DFT results

Task: estimate the r²SCAN+rVV10 shifted to the HSE06 gap result for NaLiPb2Br6 (R3, rhombohedral).
Answer: refractive index at 589 nm (across c) 2.17 and refractive index at 589 nm (along c) 2.13

Task: estimate the r2SCAN meta-GGA result for Ca2MgAu4Sn3 (P-4m2, tetragonal).
Answer: mean Bader basin volume (Ca) 15.7 Å³, mean Bader basin volume (Mg) 7.0 Å³, mean Bader basin volume (Au) 30.6 Å³ and mean Bader basin volume (Sn) 24.9 Å³

Task: estimate the r2SCAN meta-GGA result for Zn2GaSn (I-42d) (remark: elastically unstable).
Answer: elastic constant (C11) 47.1 GPa, elastic constant (C12) 67.6 GPa, elastic constant (C13) 35.4 GPa, elastic constant (C33) 187 GPa, elastic constant (C44) 32.6 GPa and elastic constant (C66) 4.8 GPa

Q: What does r²SCAN+rVV10 give for C20H20CoN2O8 (P-1)?
A: The highest phonon frequency is 3570 cm-1, the highest longitudinal phonon frequency at gamma is 3567 cm-1, the mean phonon frequency is 1108 cm-1, the Debye temperature of the mean phonon frequency is 2126 K, the widest phonon gap is 1217 cm-1 and the zero point energy is 206.1 meV/atom.